First-principles data

Formula & Symmetry & Method & Mean interband ε2 from 800 to 2500 nm \\
\hline
TiNb2V & P4/mmm, tetragonal & DFT-r2SCAN & 48 \\